tetragonal GaSb3Zr2 (space group P-4m2, No. 115) was studied in HSE06, where its lowest optical-branch frequency at the BZ center (negative for an imaginary mode) equals 86.85 1/cm. tetragonal BeO (beryllium monoxide) (space group P4_2/mnm, No. 136) was studied in r2SCAN, where its lowest optical-branch frequency at the BZ center (negative for an imaginary mode) equals 188.9 1/cm. Within SevenNet-0 (machine-learned potential), tetragonal AlCaSiZn2 (space group I-4m2, No. 119) is found to have a lowest optical-branch frequency at the BZ center (negative for an imaginary mode) of 79.22 1/cm. MgHg3S2Te2 (space group Pm) (+0.8% biaxial strain in the (001) plane) was studied in r2SCAN, where its lowest optical-branch frequency at the BZ center (negative for an imaginary mode) equals 11.71 1/cm. Within PBEsol, tetragonal AlNb2 (space group I4/mmm, No. 139) is found to have a lowest optical-branch frequency at the BZ center (negative for an imaginary mode) of 179.3 1/cm. rhombohedral Au4LiY (space group R3m, No. 160) was studied in PBEsol, where its lowest optical-branch frequency at the BZ center (negative for an imaginary mode) equals 44.84 1/cm, its phonon-induced electrical resistivity parallel to the basal plane at 300 K equals 53.07 micro-ohm cm, its c-axis ρe-ph at 300 K equals 130.3 micro-ohm cm, its EPC constant λ equals 0.444 and its electron MFP at 300 K equals 3.969 nm. Within PET-OMat-S (machine-learned potential), tetragonal Al4Fe5Si (space group P4/mmm, No. 123) (under biaxial strain of -3% in the (110) plane) is found to have a lowest optical-branch frequency at the BZ center (negative for an imaginary mode) of 100.2 1/cm. rhombohedral CdPbSe2 (space group R3m, No. 160) (at the lattice parameters of PbHgSe2) was studied in r2SCAN+rVV10, where its lowest optical-branch frequency at the BZ center (negative for an imaginary mode) equals 23.51 1/cm.